DFT-r2SCAN gives Ir1 Ti2 Zn1 (P4/mmm) an ε2 at 3 eV excluding the intraband (Drude) term of 12 and an ε2 at 5 eV excluding the intraband (Drude) term of 9.8.